crystal  space group  theory  result  observed
KTlCu2Cl6  R-3  r²SCAN+rVV10 shifted to the HSE06 gap  refractive index at long wavelengths 2.34; electronic permittivity 5.49; refractive index at 589 nm 2.95; birefringence at long wavelengths 0.621; birefringence at 589 nm 0.848; onset of direct absorption at 1 per μm 1.33 eV  -
BaCO3  Pmmn  r²SCAN shifted to the HSE06 gap  refractive index at long wavelengths 1.74; electronic permittivity 3.03; refractive index at 589 nm 1.76; birefringence at long wavelengths 0.162; birefringence at 589 nm 0.171; Abbe number 60  BaCO3 (Pnma): refractive index 1.6 (pigment); BaCO3 (witherite, Pnma): size of the birefringence 0.148 (at 589 nm, gamma minus alpha)
Cs2Ho2PuS6  C2/m  r²SCAN+rVV10 shifted to the HSE06 gap  refractive index at long wavelengths 2.14; electronic permittivity 4.58; refractive index at 589 nm 2.27; birefringence at long wavelengths 0.179; birefringence at 589 nm 0.278; onset of direct absorption at 1 per μm 2.26 eV  -
SmZnPO  R-3m  r²SCAN shifted to the HSE06 gap  refractive index at long wavelengths 2.77; electronic permittivity 7.66; refractive index at 589 nm 3.01; birefringence at long wavelengths 0.006; birefringence at 589 nm 0.017; onset of direct absorption at 1 per μm 2.70 eV  -
Rb2CdP2Se6  P21/c  r²SCAN+rVV10 shifted to the HSE06 gap  refractive index at long wavelengths 2.32; electronic permittivity 5.37; refractive index at 589 nm 2.46; birefringence at long wavelengths 0.179; birefringence at 589 nm 0.192; Abbe number 11  -
Cs2Sr(SeO3)2  R-3m  r²SCAN shifted to the HSE06 gap  refractive index at long wavelengths 1.73; electronic permittivity 2.99; refractive index at 589 nm 1.75; birefringence at long wavelengths 0.112; birefringence at 589 nm 0.121; Abbe number 42  -
C15H10N2OS  P-1  r²SCAN+rVV10 shifted to the HSE06 gap  refractive index at long wavelengths 1.91; electronic permittivity 3.64; refractive index at 589 nm 2.00; birefringence at long wavelengths 0.454; birefringence at 589 nm 0.575; Abbe number 10  -
Ra2Ca2Bi2O  I4/mmm  r²SCAN shifted to the HSE06 gap with spin–orbit coupling  refractive index at long wavelengths 3.22; electronic permittivity 10.4; refractive index at 589 nm 3.62; birefringence at long wavelengths 0.476; birefringence at 589 nm 0.409; onset of direct absorption at 1 per μm 0.35 eV  -
Co2Ti3Sb(PO4)6  P1  r²SCAN+U shifted to the HSE06 gap  refractive index at long wavelengths 1.86; electronic permittivity 3.45; refractive index at 589 nm 1.91; birefringence at long wavelengths 0.008; birefringence at 589 nm 0.039; onset of direct absorption at 1 per μm 1.62 eV  -
Ba4SbAsI2  P2/m  r²SCAN+rVV10 shifted to the HSE06 gap  refractive index at long wavelengths 2.45; electronic permittivity 5.99; refractive index at 589 nm 2.78; birefringence at long wavelengths 0.028; birefringence at 589 nm 0.082; onset of direct absorption at 1 per μm 1.65 eV  -
C3H7N5O6  P-1  r²SCAN+rVV10 shifted to the HSE06 gap  refractive index at long wavelengths 1.67; electronic permittivity 2.80; refractive index at 589 nm 1.70; birefringence at long wavelengths 0.403; birefringence at 589 nm 0.441; Abbe number 30  -
C2H12Br4HgN2O  P21/m  r²SCAN+rVV10 shifted to the HSE06 gap  refractive index at long wavelengths 1.83; electronic permittivity 3.34; refractive index at 589 nm 1.89; birefringence at long wavelengths 0.077; birefringence at 589 nm 0.087; Abbe number 18  -